* iron boride (Fe3B) (space group Pnma, No. 62), +1% axial strain in the [001] direction: PBEsol volume 9.3 Å³/atom
* ordered Cd0.5Zn0.5S (space group Pmc21, No. 26), zinc vacancy (V(Zn)), in the growth environment that most promotes this defect: r2SCAN with HSE06 band edges (remark: further charges may be stable) formation energy with Fermi level at valence band top (charge -2) 4.35 eV
* intermetallic TaNb2In (space group P2/c, No. 13), 2/2 superlattice: PBEsol formation energy 0.20 eV/atom
* yttrium manganese cobalt boride (YMnCoB2) (space group I-4m2, No. 119): r2SCAN site moments (Y) -0.06 μB, site moments (Mn) 2.10 μB, site moments (Co) 0.33 μB, site moments (B) -0.11 μB
* ZnAlPS (space group R3m): TASK hole mass (harmonic mean over directions) 0.419 m_e
* VSbSe3 (space group Pnma, No. 62): r2SCAN+rVV10 field gradient Vzz (V) 1.97 ×10²¹ V/m², field gradient's asymmetry (V) 0.54, quadrupole coupling size (V) 2.48 MHz, highest NQR line (V) 0.514 MHz, field gradient Vzz (Sb) -22.2 ×10²¹ V/m², field gradient's asymmetry (Sb) 0.25
* intermetallic CaY2Mg (space group P4mm, No. 99): r2SCAN interband ε2 (3 eV) 6.5, interband ε2 (5 eV) 3.1
* VHf2Se6 (space group P-31m): r2SCAN (remark: doubtful: it includes the strain energy of another functional's geometry) formation energy -1.28 eV/atom
* strontium iridium phosphide (SrIrP) (space group P213, No. 198), (100)-oriented surface: r2SCAN work function 3.34 eV
* gadolinium yttrium nitride (Gd2YN3) (space group P-3m1, No. 164): r2SCAN log moment slope with log volume -0.02, hydrostatic bulk modulus 162 GPa
* C8H10N6O2 (space group P21/c, No. 14): r2SCAN+rVV10 hole mass (at 9° from a) 1.9 m_e, hole mass (at 9° from the normal to the ab plane) 7.8 m_e
* magnesium zinc cadmium selenide (MgZnCdSe3) (space group P21, No. 4): r2SCAN longitudinal speed of sound in a polycrystal 4.143 km/s, transverse speed of sound in a polycrystal 2.034 km/s, elastic Debye temperature 230.0 K